Calculated properties

Formula & Symmetry & Functional & Result \\
\hline
LiPdAl2 & Fm-3m & DFT (r2SCAN) & calculated density 4.96 g/cm³; energy relative to competing phases -22 meV/atom; density of states at the Fermi level 0.22 per eV per atom \\
Y2Se3 & Fddd, #70 & r2SCAN+rVV10 & shear modulus 29 GPa; elastic modulus 72 GPa \\
CuAl2Cl8 & P21/c, #14 & r2SCAN+U+rVV10 & mean atoms-in-molecules (AIM) charge on Cu 1.03 e; mean atoms-in-molecules (AIM) charge on Al 2.45 e; mean atoms-in-molecules (AIM) charge on Cl -0.74 e \\
Sr2AgF7 & I4/mcm, #140 & DFT (r2SCAN) & net magnetization 0.00 μ_B/atom \\